Computed values

LaRh (Cmcm) / revPBE / unit cell volume (Z = 4) 195.5 Å³
ZrNb3Pt8 (Immm) / PBEsol / unit-cell volume 389.4 Å³ / number of atoms in the cell 24
Cr2B3 (Cmcm) / MACE-MPA-0 (machine-learned potential) / volume of the unit cell 155.6 Å³ / number of atoms in the cell 20 / volume per atom 7.780 Å³
MgZnSe2 (P3m1) / PBEsol / volume of the unit cell 96.74 Å³ / number of atoms in the cell 4
Li2ZrN2 (P-3m1) / r2SCAN / volume of the conventional unit cell 50.55 Å³ / number of atoms in the cell 5
Sn3Ge5 (R3m) / GFN1-xTB (tight binding) / unit cell volume (hexagonal axes) 662.8 Å³ / number of atoms in the cell 24 / volume per atom 27.62 Å³
Al2InGa3N6 (P31m) / PBEsol / unit cell volume 139.6 Å³ / number of atoms in the cell 12 / volume per atom 11.64 Å³
InSbSeTe2 (C2/m) / r2SCAN+D3(BJ) / volume of the unit cell (20 atoms) 609.9 Å³
Ta4Ir5 (I4/mmm) / r2SCAN / cell volume V 283.8 Å³ / number of formula units Z 2
PdPtAs (P-62m) / r2SCAN / unit cell volume (9 atoms) 144.3 Å³
ZrCuGe (Pnma) / r2SCAN / cell volume 193.3 Å³ / number of atoms in the cell 12 / volume per atom 16.11 Å³
MnRhTaO6 (P4_2nm) / r2SCAN+U / cell volume V (18 atoms) 189.5 Å³
GdBe2GeSi (I4mm) / r2SCAN / unit-cell volume (Z = 2) 154.1 Å³
fcc Au / r2SCAN, at 300 K with vibrations / cell volume V 71.36 Å³ / number of atoms in the cell 4
C3H2KN5O5 (P2_1/c) / r2SCAN+rVV10 / conventional cell volume 709.8 Å³ / number of atoms in the cell 64 / volume per atom 11.09 Å³
Ca2CoNbO6 (P21/m) / r2SCAN+U / cell volume V 232.2 Å³ / number of atoms in the cell 20